Computed values

crystal	space group	system	theory	remark	formation enthalpy [eV/atom]	expt.
intermetallic TaZnGa2	P4/mmm, No. 123	-	DFT-HSE06	doubtful: it includes the strain energy of another functional's geometry	-0.1	-
potassium copper hydride KCuH3	I4/mmm, No. 139	-	DFT-r2SCAN	-	-0.1	-
intermetallic Ti2TaAl5	Pmm2, No. 25	-	r2SCAN+rVV10	-	-0.4	-
Cd3Mg2STe4	Cm, No. 8	-	OFR2	doubtful: it includes the strain energy of another functional's geometry	-0.7	-
intermetallic TaNbCo	Fmmm, No. 69	-	DFT-r2SCAN	-	-0.1	-
intermetallic Ti5Mo	P-3m1, No. 164	-	DFT (LDA)	-	0.0	-
ZnSiN2	R-3m	-	RPA@r2SCAN	-	0.4	-
CsSr2O6I	R3, No. 146	-	DFT-PBEsol	-	-1.8	-
NbMn2Pt9	P4/mmm	-	DFT-r2SCAN	-	-0.6	-
KTeF5	Pbcm, No. 57	-	DFT-r2SCAN	-	-2.6	-
nickel indium fluoride Ni2InF8	C2/m, No. 12	-	r2SCAN+rVV10	not the ground state	-2.3	-
Cu2NF	I41/amd, No. 141	-	DFT-r2SCAN	doubtful	-0.2	-
ordered Sr0.5Ca0.5Cl	R-3m, No. 166	-	rSCAN	doubtful: it includes the strain energy of another functional's geometry	-1.9	-
Ho2Rh3Ge5	Ibam	-	DFT-r2SCAN	-	-0.8	-
MgP4O8	P-1, No. 2	-	DFT-PBEsol	-	-1.5	-
Sr2SnGeO6	C2/m, No. 12	-	MACE-MPA-0 (machine-learned potential)	-	-2.4	-
Hf2PNSe	R-3m, No. 166	-	r2SCAN+rVV10	-	-1.6	-
Ti4C3O	Pm-3m, No. 221	-	RPA@r2SCAN	-	-1.4	-
rock-salt NbC	Fm-3m	-	DFT-r2SCAN	-	-0.6	formation enthalpy = -134.9 kJ/mol (298 K)
TixV1−xO2 (x = 0.625)	Pbca, No. 61	random alloy	DFT-r2SCAN	-	-3.0	-
SrMgPH	P-6m2, No. 187	-	RPA@r2SCAN	doubtful: the cell's symmetry or starting geometry may have kept it from a lower structure	-0.9	-
intermetallic ScMgPt2Al	I-4m2, No. 119	-	DFT (LDA)	-	-0.8	-
lanthanum tantalum oxide LaTaO4	Pbca, No. 61	-	DFT-r2SCAN	-	-3.5	-
La4O3N2	C2/m, No. 12	-	DFT-r2SCAN	-	-2.6	-
titanium tantalum silicide Ti2TaSi2	P4/mbm, No. 127	-	DFT-r2SCAN	-	-0.8	-
thallium yttrium neptunium selenide Tl3Y3NpSe8	R-3m, No. 166	-	r2SCAN+rVV10	-	-1.6	-
Cs2KHSe2O8	C2/m, No. 12	-	DFT-HSE06	-	-1.3	-
hafnium titanium silicide HfTiSi	Pnma, No. 62	-	MACE-MPA-0 (machine-learned potential)	-	-0.7	-
CsCl-type TlBr	-	-	PBE0	-	-0.9	formation enthalpy = -172.7 kJ/mol, or -0.895 eV/atom (298 K)
europium magnesium nickel germanide EuMgNi2Ge2	P-3m1, No. 164	-	DFT-r2SCAN	-	-0.5	-
intermetallic IrNi3	Pm-3m, No. 221	-	DFT-r2SCAN	-	0.1	-
zirconium copper arsenide Zr2Cu2As3	R-3m, No. 166	-	DFT-r2SCAN	-	-0.8	-